{"compound": "LiGa2IBr6", "space_group": "P1", "method": "r2SCAN+rVV10", "net magnetic moment [μB per formula unit]": 0.00}